| Compound | Symmetry | Case | Method | Remark | Result | observed |
|---|---|---|---|---|---|---|
| orthorhombic KScSe2O6 | Pnma | - | r²SCAN | - | energy above hull 0.0 meV/atom; cohesive energy 4.60 eV/atom; density 3.67 g/cm³ | - |
| monoclinic Mn2I5Br | Pm | - | r2SCAN+U+rVV10 | - | net moment 0.0 μB per atom | - |
| Er2CdS4 | Fd-3m | - | OFR2 | 4f levels left out | calculated least direct gap 1.25 eV | band gap = 1.8 eV (spinel) |
| Ba2SiAl | R3m | - | HISS | - | lowest optical phonon at the zone centre (negative if imaginary) -69.30 cm⁻¹ | - |
| tetragonal GaPb2NaO4 | I-42m | - | HSE06 | - | calculated smallest direct gap 2.107 eV; hole mass (harmonic mean over directions) 0.913 m_e | - |
| rhombohedral AlBAs2 | R3m | at 10 GPa | r²SCAN | - | change in volume -8.617 % | - |
| monoclinic Al2Cu2SeS3 | C2 | - | HSE06 | - | calculated band gap 2.9 eV | - |
| C10H16N2O4 | P21/c | - | r2SCAN+rVV10 | - | distance to the next valence band 0.00 eV | - |
| Zn3Ca3Te2O12 garnet | - | zinc-on-tellurium antisite defect | HSE06 | - | transition level above valence band (-1/-2) 1.89 eV; transition level below conduction band (-1/-2) 2.34 eV; transition level above valence band (-2/-3) 3.04 eV; transition level below conduction band (-2/-3) 1.20 eV; transition level above valence band (-3/-4) 3.59 eV; transition level below conduction band (-3/-4) 0.65 eV | - |
| cubic YbLiFr2I6 | Fm-3m | - | r2SCAN+rVV10 | - | magnetisation 0.026 T; spin polarisation at Fermi level -60 % | - |
| orthorhombic Al2Ru | Fddd | +0.5% isotropic strain within the (100) plane | rev-vdW-DF2 | - | lowest optical phonon at the zone centre (negative if imaginary) 127.2 cm⁻¹ | - |
| BeSiN2(010) [Pna21]/CaGe2O5(100) [P-1] stack | - | - | r2SCAN+rVV10 with HSE06 band edges | - | valence offset (film less substrate) 1.68 eV; conduction offset (film less substrate) 3.51 eV | - |